Task: estimate the GGA-PBEsol result for Zn2GaAl in C2/m.
Answer: density of states within about 0.4 eV of the Fermi level 0.312 states/eV per atom

Q: What does GGA-PBEsol give for TiNb5N6 in P-62m?
A: The density of states within about 0.4 eV of the Fermi level is 0.295 states/eV per atom, the shear modulus (Hill average) is 199.6 GPa, the Young's modulus (Hill average) is 498.9 GPa, the elastic constant C11 is 598.8 GPa, the elastic constant C12 is 220.4 GPa and the elastic constant C13 is 172.8 GPa.

Q: What does GGA-PBEsol give for a neutral Te vacancy (next to 3 La, 1 Sc and 2 Y) in La3Y2ScTe6 in C2/m (36-atom cell)?
A: The density of states within about 0.4 eV of the Fermi level is 0.696 states/eV per atom.

Q: What does r²SCAN give for tetragonal In-Sn-Bi compound In₁₀Sn₄Bi in No. 87?
A: The density of states within about 0.4 eV of the Fermi level is 0.399 states/eV per atom.

Task: estimate the GGA-PBEsol result for Cu2FeAlO4 in P312 (remark: doubtful: the cell isn't fully relaxed).
Answer: density of states within about 0.4 eV of the Fermi level 0.493 states/eV per atom, spin polarisation near the Fermi level -51.40 %, largest spin moment on one atom 1.995 μB and energy relative to the P-3m1 order 35.51 meV/atom

Task: estimate the WC result for monoclinic Nb₂Te₂S in No. 12.
Answer: density of states within about 0.4 eV of the Fermi level 0.387 states/eV per atom

Task: estimate the r²SCAN result for LTO lanthanum copper oxide (+2% biaxial strain in the (001) plane).
Answer: density of states within about 0.4 eV of the Fermi level 0.138 states/eV per atom, energy relative to the unstrained cell 6.947 meV/atom and mean in-plane stress, positive in tension 3.156 GPa

Task: estimate the r²SCAN result for a Co_Ni center (site 2 of 3) in rhombohedral Pd-Ni compound PdNi₆ in No. 166 (16.7% Co).
Answer: density of states within about 0.4 eV of the Fermi level 1.105 states/eV per atom, spin polarisation near the Fermi level -72.54 %, net spin moment of the cell 5.769 μB and largest spin moment on one atom 1.943 μB

Task: estimate the TPSS result for monoclinic Ti₆C₃N₂ in No. 12.
Answer: density of states within about 0.4 eV of the Fermi level 0.357 states/eV per atom

Q: What does vdW-DF3-opt1 give for β-tantalum heminitride?
A: The density of states within about 0.4 eV of the Fermi level is 0.372 states/eV per atom.

Q: What does HISS give for C substituting for N (site 2 of 4) in HfZr7N8 in P-6m2 (12.5% C)?
A: The density of states within about 0.4 eV of the Fermi level is 0.180 states/eV per atom.

Task: estimate the r²SCAN result for trigonal ZrNb₂Si₂C₅ in No. 156 (P3m1 order with 10% unlike pairs).
Answer: density of states within about 0.4 eV of the Fermi level 0.283 states/eV per atom and energy relative to the P3m1 order with 20% unlike pairs 0.787 meV/atom

Task: estimate the GGA-PBEsol result for tetragonal ordered Ta₁.₇₅Nb₀.₂₅Pt in No. 107.
Answer: density of states within about 0.4 eV of the Fermi level 0.778 states/eV per atom, shear modulus (Hill average) 79.23 GPa, Young's modulus (Hill average) 213.4 GPa, highest zone-centre vibration of the computed cell 219.1 cm⁻¹, energy of mixing from Nb2Pt and Ta2Pt in the P4/nmm structure -5.362 meV/atom and Poisson's ratio (Hill average) 0.347

Q: What does HSE give for triclinic PdGe₃P₂ in No. 1?
A: The density of states within about 0.4 eV of the Fermi level is 0.091 states/eV per atom.

Q: What does GGA-PBEsol give for a neutral Ag interstitial in SrAg7Zn5 in C2 (26-atom cell)?
A: The density of states within about 0.4 eV of the Fermi level is 0.316 states/eV per atom.

Q: What does HSE give for NbVN2 in Pmm2 (3 + 3 superlattice)?
A: The density of states within about 0.4 eV of the Fermi level is 0.090 states/eV per atom.